- AgP2 in P21/c, +2% biaxial strain in the (100) plane: r2SCAN longest distance from P to its first shell of neighbours 2.721 Å, strain normal to the (100) plane -1.379 %
- black P in Cmce, -1.5% uniaxial strain along [100]: r2SCAN+D3(BJ) longest distance from P to its first shell of neighbours 2.249 Å, mean transverse strain 0.589 %
- B2NP in Pmc21, +1.2% biaxial strain in the (001) plane: r2SCAN longest distance from P to its first shell of neighbours 1.976 Å, strain normal to the (001) plane -0.152 %